DFT results

At the HSE06 with r2SCAN's spin-orbit shift level, bismuth oxybromide/molybdenum trioxide bilayer shows a calculated bandgap of MoO₃ of 3.04 eV and a calculated bandgap of BiOBr of 3.08 eV.
At the HSE06 with r2SCAN's spin-orbit shift level, W₀.₇₅Mo₀.₂₅Se₂/SnSb₂Te₄ bilayer shows a calculated bandgap of SnSb₂Te₄ of 0.585 eV and a calculated bandgap of W0.75Mo0.25Se2 of 1.74 eV.
At the HSE06 with r2SCAN's spin-orbit shift level, zirconium disulfide/zirconium diselenide bilayer shows a calculated bandgap of ZrSe₂ of 1.08 eV and a calculated bandgap of ZrS₂ of 1.98 eV.
At the HSE06 with r2SCAN's spin-orbit shift level, ZrSe3 on HfS2 shows a calculated bandgap of HfS₂ of 2.007 eV and a calculated bandgap of ZrSe₃ of 1.222 eV.
At the HSE06 with r2SCAN's spin-orbit shift level, WSe2 on ZrNI shows a calculated bandgap of ZrNI of 1.17 eV and a calculated bandgap of WSe₂ of 1.72 eV.
According to HSE06 with r2SCAN's spin-orbit shift, MoSi₂N₄/bismuth triiodide bilayer has a calculated bandgap of BiI₃ of 2.16 eV and a calculated bandgap of MoSi₂N₄ of 2.40 eV.
At the HSE06 with r2SCAN's spin-orbit shift level, PbFI on InSe shows a calculated bandgap of InSe of 2.39 eV and a calculated bandgap of PbFI of 2.77 eV.
At the HSE06 with r2SCAN's spin-orbit shift level, PtSTe on Mo0.25W0.75Se2 shows a calculated bandgap of Mo₀.₂₅W₀.₇₅Se₂ of 1.74 eV and a calculated bandgap of PtSTe of 1.23 eV.